DFT results

r2SCAN gives Mg3IrIn3 [P63/mmc] (remark: metallic, and in good metals electrons carry most of the heat) a bulk/shear modulus ratio of 2.22, a longitudinal wave speed cL of 3.53 km/s, a shear wave velocity of 1.88 km/s, an average acoustic velocity of 2.10 km/s, a Debye characteristic temperature of 227 K and a lower limit of lattice thermal conductivity of 0.54 W/mK.
r2SCAN+rVV10 predicts that MgPtSe2 [Immm] has a bulk modulus B of 36 GPa.
PBEsol gives NaAgTe [P63/mmc] a Hill shear modulus of 13.72 GPa, a VRH Young's modulus of 35.88 GPa, an elastic stiffness constant C11 of 92.27 GPa, an elastic stiffness constant C12 of 53.17 GPa and an elastic stiffness constant C13 of 16.21 GPa.
r2SCAN gives MgCrTeO6 [P-31c] a bulk/shear modulus ratio of 1.70, a longitudinal wave speed cL of 7.81 km/s, a shear wave velocity of 4.49 km/s, an average acoustic velocity of 4.98 km/s, a Debye characteristic temperature of 684 K and a lower limit of lattice thermal conductivity of 2.0 W/mK.